At the r2SCAN+rVV10 level, Sn2InBiTe5 (#36) shows a quadrupole coupling size (In) of 84.7 MHz and a highest NQR line (In) of 13.5 MHz. According to r2SCAN, Sr2MgPd4Zn3 (P-4m2) has a quadrupole coupling size (Mg) of 2.44 MHz and a highest NQR line (Mg) of 0.731 MHz.